First-principles data

| formula | space group | theory | result |
|---|---|---|---|
| indium aluminum arsenide InAlAs2 | R3m | r²SCAN | unit cell volume (hexagonal axes, 12 atoms) 306.6 Å³; volume per atom 25.55 Å³ |
| ZrMoNb2N4 | P-6m2 | r²SCAN | volume of the unit cell 86.35 Å³; number of formula units Z 1 |
| intermetallic Ba6CaAu | I4/mmm | r2SCAN+rVV10 | cell volume V (16 atoms) 801.4 Å³ |
| tricesium antimonide | Pm-3m | r²SCAN | volume of the conventional unit cell 202.2 Å³; number of formula units Z 1 |
| Fe1 Mn1 O8 P2 | Pmn2_1 | r2SCAN+U | conventional cell volume (24 atoms) 277.0 Å³; volume per atom 11.54 Å³ |
| alpha-quartz SiO2 | P3121 | PET-OMat-S (machine-learned potential) | unit cell volume (Z = 3) 119.7 Å³ |
| rock salt indium monoarsenide | - | PET-OMAD-S (machine-learned potential) | volume of the unit cell 180.9 Å³; number of formula units Z 4 |
| Br3 Cs2 F1 H2 | Fmm2 | PBEsol | unit-cell volume (32 atoms) 998.4 Å³; volume per atom 31.20 Å³ |